Computed values

rhombohedral As₂Te₃
functional: rev-vdW-DF2
computed band gap of the free-standing monolayer: 0.63 eV